First-principles data

compound	symmetry	theory	result
monoclinic Mg₂Hg₂TeSe₃	Pm	DFT (PBEsol)	transverse wave speed c_T in a polycrystalline solid 1.542 km/s; Debye temperature (elastic) 168.0 K
orthorhombic Ba₂Bi₃	Immm	r²SCAN+rVV10	enthalpy of formation -0.95 eV atom⁻¹
monoclinic Tl₂CoCl₂F₂	C2/m	hybrid DFT (HSE06)	calculated bandgap 4.22 eV
rhombohedral BTe	R3̄m	HSE06 + SOC	Seebeck coefficient along c at zero doping and T = 900 K 538 μV/K